## Y<sub>4</sub>RuSe<sub>3</sub> (space group Cmmm)
r2SCAN meta-GGA results
imaginary part of the interband dielectric function at 3 eV: 7.6
imaginary part of the interband dielectric function at 5 eV: 9.5

## Mg2Au4AlSn (space group R-3m)
r2SCAN meta-GGA results
imaginary part of the interband dielectric function at 3 eV: 7.3
imaginary part of the interband dielectric function at 5 eV: 3.4